- Ba2ZnZrS5 (Cmc21), holes: r2SCAN with spin–orbit coupling (remark: The undoped crystal's own electrons and holes change the coefficient by 10 μV/K or more up to 10¹⁸ per cm³ at 900 K, and the second set's often at heavier doping and lower temperature too. Those values hang on the gap, and on giving electrons and holes the same relaxation time. r2SCAN usually makes a gap too narrow. HSE06 gives these bands a gap of 1.78 eV) thermoelectric power (TEP) at 300 K with doping of 1e+18 per cubic centimetre 560 μV/K, thermoelectric power (TEP) at 300 K with doping of 1e+19 per cubic centimetre 366 μV/K, thermoelectric power (TEP) at 300 K with doping of 1e+20 per cubic centimetre 192 μV/K
- Y3IrO6 (#148), electron carriers: r2SCAN with spin–orbit coupling (remark: The electrons are so heavy that they may hop rather than move in bands, which the calculation assumes) thermoelectric power (TEP) at 300 K with doping of 1e+18 per cubic centimetre -767 μV/K, thermoelectric power (TEP) at 300 K with doping of 1e+19 per cubic centimetre -568 μV/K, thermoelectric power (TEP) at 300 K with doping of 1e+20 per cubic centimetre -370 μV/K, thermoelectric power (TEP) at 300 K with doping of 1e+21 per cubic centimetre -170 μV/K
- Bi(SO4)F (#12), electron carriers: r2SCAN with spin–orbit coupling thermoelectric power (TEP) at 300 K with doping of 1e+18 per cubic centimetre -576 μV/K, thermoelectric power (TEP) at 300 K with doping of 1e+19 per cubic centimetre -378 μV/K, thermoelectric power (TEP) at 300 K with doping of 1e+20 per cubic centimetre -190 μV/K, thermoelectric power (TEP) at 300 K with doping of 1e+21 per cubic centimetre -55 μV/K
- Cs3ZnCl5 (#140), hole transport: r2SCAN with spin–orbit coupling (remark: The holes are so heavy that they may hop rather than move in bands, which the calculation assumes) thermoelectric power (TEP) at 300 K with doping of 1e+18 per cubic centimetre 765 μV/K, thermoelectric power (TEP) at 300 K with doping of 1e+19 per cubic centimetre 567 μV/K, thermoelectric power (TEP) at 300 K with doping of 1e+20 per cubic centimetre 369 μV/K, thermoelectric power (TEP) at 300 K with doping of 1e+21 per cubic centimetre 171 μV/K
- brownmillerite Sr2In2O5 (Ima2), holes: HSE06 with spin–orbit coupling thermoelectric power (TEP) at 300 K with doping of 1e+18 per cubic centimetre 530 μV/K, thermoelectric power (TEP) at 300 K with doping of 1e+19 per cubic centimetre 332 μV/K, thermoelectric power (TEP) at 300 K with doping of 1e+20 per cubic centimetre 136 μV/K, thermoelectric power (TEP) at 300 K with doping of 1e+21 per cubic centimetre 17 μV/K
- Hg2(H4TeO6)(H6TeO6)·2H2O (#2), hole transport: r2SCAN with spin–orbit coupling thermoelectric power (TEP) at 300 K with doping of 1e+18 per cubic centimetre 637 μV/K, thermoelectric power (TEP) at 300 K with doping of 1e+19 per cubic centimetre 440 μV/K, thermoelectric power (TEP) at 300 K with doping of 1e+20 per cubic centimetre 250 μV/K, thermoelectric power (TEP) at 300 K with doping of 1e+21 per cubic centimetre 94 μV/K
- SnGe2F8 (#12), electron carriers: r2SCAN with spin–orbit coupling thermoelectric power (TEP) at 300 K with doping of 1e+18 per cubic centimetre -645 μV/K, thermoelectric power (TEP) at 300 K with doping of 1e+19 per cubic centimetre -447 μV/K, thermoelectric power (TEP) at 300 K with doping of 1e+20 per cubic centimetre -249 μV/K, thermoelectric power (TEP) at 300 K with doping of 1e+21 per cubic centimetre -69 μV/K
- wurtsalt ZnZrN2 (P3m1), electrons: r2SCAN with spin–orbit coupling thermoelectric power (TEP) at 300 K with doping of 1e+18 per cubic centimetre -759 μV/K, thermoelectric power (TEP) at 300 K with doping of 1e+19 per cubic centimetre -560 μV/K, thermoelectric power (TEP) at 300 K with doping of 1e+20 per cubic centimetre -362 μV/K, thermoelectric power (TEP) at 300 K with doping of 1e+21 per cubic centimetre -166 μV/K